Simulation summary

When Sr2Zn3SnGe4 (P-4m2) is calculated with DFT (r2SCAN), the interband ε2 (3 eV) is 19 and the interband ε2 (5 eV) is 6.4.
When Au1 Ba3 In1 (Fmmm) is calculated with DFT (r2SCAN), the interband ε2 (0.5 eV) is 46, the interband ε2 (0.75 eV) is 42, the interband ε2 (1 eV) is 29, the interband ε2 (1.25 eV) is 21, the interband ε2 (1.5 eV) is 15 and the interband ε2 (2 eV) is 11.